Calculated properties

- AlGa2In2N5 in R3m: BEEF-vdW unit cell volume (hexagonal axes, 30 atoms) 400.1 Å³, volume per atom 13.34 Å³
- AlCuSe2 in P42/m: PET-MAD-S 1.6 (machine-learned potential) unit cell volume 208.3 Å³, number of formula units Z 2
- TaS2 in P42/mnm: r2SCAN unit cell volume 120.9 Å³, number of atoms in the cell 6, volume per atom 20.14 Å³
- ordered Cd0.5Zn0.5Te in R3m: PET-OMAD-S (machine-learned potential) unit cell volume (hexagonal axes, 12 atoms) 372.9 Å³
- WNi in Pm-3m: PBEsol unit cell volume 26.09 Å³, number of atoms in the cell 2
- ZrMgO3 in R3c: SevenNet-0+D3(BJ) (machine-learned potential) unit cell volume (hexagonal axes) 350.2 Å³, number of formula units Z 6
- SbAs in R3m: AM05 unit cell volume (hexagonal axes, Z = 3) 150.7 Å³, volume per atom 25.11 Å³
- PbHgB2O6 in R-3: r²SCAN+rVV10 unit cell volume (hexagonal axes) 346.8 Å³, number of atoms in the cell 30